formula, space group, functional, result
GaAl4P2As3, "I-4m2, no. 119", MACE-MPA-0 (machine-learned potential), cell volume V 446.4 Å³; number of atoms in the cell 20
potassium uranium zirconium oxide (K2UZrO6), "Fm-3m, no. 225", r2SCAN meta-GGA, cell volume V 588.4 Å³; number of atoms in the cell 40
Ag2HgGeTeS3, "Cm, no. 8", HSE06 hybrid DFT, cell volume V (Z = 2) 405.1 Å³
CrMg3, I4/mmm, HSE06 hybrid DFT, cell volume V 338.8 Å³; number of formula units Z 4; volume per atom 21.17 Å³